According to r2SCAN, a self-trapped hole in tetragonal SrHfO3 (I4/mcm) (remark: The perfect crystal gains by a distortion that a defect or a carrier set off in another calculation, so it is probably unstable at 0 K, and these numbers are for the undistorted form) has an EST of 0.49 eV, an energy level above the valence band maximum of 1.56 eV, a structural distortion energy ΔE_dist of 1.07 eV and a hopping energy barrier E_hop of 0.06 eV.